Within r2SCAN, hexagonal B1 Cr3 Fe3 Ge2 (space group P-62m, #189) is found to have a magnetic moment per atom of 0.00 μ_B/atom. Within HSE06, monoclinic O4 Sb1 Ta1 (space group P2_1/c, #14) is found to have a magnetic moment per atom of 0.00 μ_B/atom. hexagonal Mo1 S2 Se2 Ta1 (space group P-6m2, #187) was studied in optB86b-vdW, where its magnetic moment per atom equals 0.00 μ_B/atom. Within r2SCAN, hexagonal Mo1 N3 Ta2 (space group P-62m, #189) is found to have a magnetic moment per atom of 0.00 μ_B/atom. monoclinic S6 Sr2 Ti1 U1 (space group C2/m, #12) was studied in r2SCAN, where its magnetic moment per atom equals 0.20 μ_B/atom. Within r2SCAN, Ta5VMn4 (space group P4/mmm) is found to have a magnetic moment per atom of 0.00 μ_B/atom. Within r2SCAN+U, monoclinic Co1 Ni1 O6 Te2 (space group C2, #5) is found to have a magnetic moment per atom of 0.10 μ_B/atom. Within r2SCAN+rVV10, orthorhombic In3 S6 Sc1 (space group Pmm2, #25) is found to have a magnetic moment per atom of 0.00 μ_B/atom. Within r2SCAN, tetragonal Bi2 Ru1 Ti4 (space group I4/mcm, #140) is found to have a magnetic moment per atom of 0.29 μ_B/atom. tetragonal Ca5 Ni3 (space group I4/mcm, #140) was studied in r2SCAN, where its magnetic moment per atom equals 0.00 μ_B/atom. YFeIrSi2 (space group I-4m2) was studied in r2SCAN, where its magnetic moment per atom equals 0.00 μ_B/atom. rhombohedral Au1 S2 Sc1 (space group R-3m, #166) was studied in HSE06, where its magnetic moment per atom equals 0.00 μ_B/atom. Within r2SCAN, Ir2SnSb4Te (space group Pnnm) is found to have a magnetic moment per atom of 0.00 μ_B/atom. W4FeIr5 (space group P4/mmm) was studied in r2SCAN, where its magnetic moment per atom equals 0.00 μ_B/atom. Within r2SCAN+rVV10, trigonal B6 Bi2 O9 (space group P321, #150) is found to have a magnetic moment per atom of 0.00 μ_B/atom. Within rev-vdW-DF2+U+SOC, SmPtSi (space group I41md) is found to have a magnetic moment per atom of 1.78 μ_B/atom.